Compound  Symmetry  Method  Bulk modulus B [GPa]
ErRh2Ge2  I4/mmm  r²SCAN  150